Compound  Space group  Functional  Mean interband ε2 from 800 to 2500 nm
orthorhombic IrGa₂  Cmcm  r2SCAN  12
rhombohedral NiGaGe  R3̄m  r2SCAN  20
tetragonal CaCuSi₃  I4mm  r2SCAN  18
V5CrFe2  I4/mmm  r2SCAN  40
MgAu8In2  Immm  r2SCAN  43
orthorhombic ScCr₂C₂  Fddd  r2SCAN  38
tetragonal Co₂NiPd  P4/nmm  r2SCAN  49
monoclinic LaAu₁₁Ga  C2/m  r2SCAN  52
SrIrAl4Si2  P4/mmm  r2SCAN  25
tetragonal Ag₃Au₁₂Zn  P4/mmm  r2SCAN  18
hexagonal FeNi₆Rh  P6̄m2  r2SCAN  44
hexagonal Hf₆NiBi₂  P6̄2m  r2SCAN  29
orthorhombic Y₃RhPd₂InSn₂  Amm2  r2SCAN  18
monoclinic La₆As₅F  C2/m  r²SCAN+rVV10  2.7
hexagonal Ti₃Ir₂Zn₃  P6̄2m  r2SCAN  47
orthorhombic YNi₂Al₅  Immm  r2SCAN  25